DFT results

BaTi2O5 (Pnma) by r2SCAN => unit cell volume (32 atoms) 440.9 Å³
InGaTe (P3m1, No. 156) by HISS+SOC => unit cell volume 84.32 Å³, number of atoms in the cell 3
inverse spinel CdIn2O4 (Imma, No. 74) by MACE-MPA-0 (machine-learned potential) => unit cell volume 402.8 Å³, number of atoms in the cell 28
LaZrSi (P4/nmm) by TM => unit cell volume (6 atoms) 146.5 Å³
Ca2FeRh3 (R-3m, No. 166) by SevenNet-0 (machine-learned potential) (remark: not the ground state) => unit cell volume (hexagonal axes, Z = 3) 318.4 Å³
Mg3Cd2O5 (P21/m) by r2SCAN => unit cell volume 892.0 Å³, number of formula units Z 8
BaSr2PbSb2O (I4mm, No. 107) by SevenNet-0 (machine-learned potential) => unit cell volume 443.6 Å³, number of atoms in the cell 14
Ga5NAs4 (R3m, No. 160) by r2SCAN+rVV10 => unit cell volume (hexagonal axes) 606.0 Å³, number of formula units Z 3